r²SCAN run on CsRbGeO3 (C2/m) finished: cell volume (24 atoms) = 496.1 Å³, volume per atom = 20.67 Å³
r²SCAN run on Er5S7 (C2/m) finished: unit-cell volume (24 atoms) = 529.2 Å³
WC run on MgLi2SnTe4 (I-4) finished: unit cell volume = 525.2 Å³, number of atoms in the cell = 16, volume per atom = 32.82 Å³
r²SCAN run on Y5Th2Ir6 (I4/mmm) finished: conventional cell volume (26 atoms) = 569.1 Å³, volume per atom = 21.89 Å³